Simulation summary

We ran DFT-HSE06 on MgMn$_{2}$Rh$_{3}$ (space group #123) (remark: other calculations of this phase find no net moment) and found that its magnetic moment is 9.83 μB/formula unit.